Calculated properties

rhombohedral GeTe
functional: DFT (PBEsol)
calculated minimum direct band gap: 0.442 eV